First-principles data

| Formula | Symmetry | Method | Remark | Result |
|---|---|---|---|---|
| Ca4InN | Cmcm, No. 63 | r²SCAN+rVV10 | elastically unstable | density ρ 3.04 g/cm³ |
| Au2Bi2Ge | P-1, No. 2 | DFT-HSE06 | - | calculated bandgap 0.00 eV |